First-principles data

DFT (r2SCAN) gives Al2PSb (space group R3m) a unit cell volume (hexagonal axes, 12 atoms) of 297.0 Å³ and a volume per atom of 24.75 Å³.
DFT (r2SCAN) predicts that Bi2 N4 Sc1 Zr4 (space group P-3m1, trigonal) has a unit cell volume of 180.6 Å³ and a number of atoms in the cell of 11.
HISS gives Au2 Ga2 Sc1 Sr1 (space group P-3m1, trigonal) a unit cell volume of 130.3 Å³, a number of formula units Z of 1 and a volume per atom of 21.72 Å³.
hybrid DFT (HSE06) gives Bi2 In1 Mg1 Mn4 Pd8 (space group C2/m, monoclinic) a unit cell volume (32 atoms) of 545.9 Å³ and a volume per atom of 17.06 Å³.
hybrid DFT (HSE06) predicts that K2 Pd1 Se2 (space group Cmc21, orthorhombic) has a unit cell volume of 564.1 Å³ and a number of formula units Z of 4.
r2SCAN+SOC gives In1 Ru4 Zr5 (space group P4/mmm, tetragonal) a unit cell volume (10 atoms) of 183.0 Å³.
r2SCAN+rVV10 predicts that chalcopyrite ZnSiN2 has a unit cell volume of 162.7 Å³ and a number of atoms in the cell of 16.
DFT (r2SCAN) gives Mg2 O5 Zn3 (space group R3m, rhombohedral) a unit cell volume (hexagonal axes, 30 atoms) of 354.8 Å³ and a volume per atom of 11.83 Å³.
BLYP+D3(BJ)+SOC gives Cd2 Se1 Te1 (space group P-4m2, tetragonal) a unit cell volume of 125.8 Å³, a number of formula units Z of 1 and a volume per atom of 31.45 Å³.
DFT (r2SCAN) predicts that Mg1 Mn1 Ni4 (space group F-43m, cubic) has a unit cell volume (Z = 4) of 297.4 Å³.
DFT (r2SCAN) predicts that Th2Rh2Hg (space group P4/mbm) has a unit cell volume (Z = 2) of 225.6 Å³.
DFT (PBEsol) gives As4 Hg2 Pb1 Sn1 (space group I-42m, tetragonal) a unit cell volume of 462.4 Å³, a number of atoms in the cell of 16 and a volume per atom of 28.90 Å³.
DFT (PBEsol) gives Pd1 Sn1 Th1 (space group F-43m, cubic) a unit cell volume of 302.3 Å³ and a number of formula units Z of 4.
hybrid DFT (HSE06) predicts that Ga4 Sc1 V2 (space group I4/mmm, tetragonal) has a unit cell volume (14 atoms) of 214.2 Å³.
DFT (r2SCAN) predicts that Ir1 Nb15 S32 (space group P1, triclinic) has a unit cell volume (Z = 1) of 996.0 Å³ and a volume per atom of 20.75 Å³.
DFT (r2SCAN) predicts that Gd2Co2In (space group Cmmm) has a unit cell volume of 214.4 Å³, a number of atoms in the cell of 10 and a volume per atom of 21.44 Å³.
DFT (r2SCAN) predicts that NaLuBeSe3 (space group Cmcm) has a unit cell volume of 554.2 Å³, a number of formula units Z of 4 and a volume per atom of 23.09 Å³.
DFT (r2SCAN) predicts that Al4 Si3 (space group P-4m2, tetragonal) has a unit cell volume (21 atoms) of 394.8 Å³.
RPBE gives L12 NbCo3 a unit cell volume (Z = 1) of 49.06 Å³.
hybrid DFT (HSE06) gives wolframite-type InTaO4 a unit cell volume (Z = 2) of 144.5 Å³ and a volume per atom of 12.04 Å³.
DFT (PBEsol) gives Cu3 Si1 (space group I4/mmm, tetragonal) a unit cell volume of 91.99 Å³, a number of formula units Z of 2 and a volume per atom of 11.50 Å³.
PBEsol+D3(BJ) predicts that CuAlS2 (space group P63/mmc) has a unit cell volume of 141.1 Å³ and a number of atoms in the cell of 8.
hybrid DFT (HSE06) gives Ba4 Ca2 Hf1 O8 (space group I4/mmm, tetragonal) a unit cell volume (Z = 2) of 568.6 Å³.
PET-MAD-S 1.6 (machine-learned potential) gives BaGe (space group Cmcm) a unit cell volume of 264.8 Å³ and a number of atoms in the cell of 8.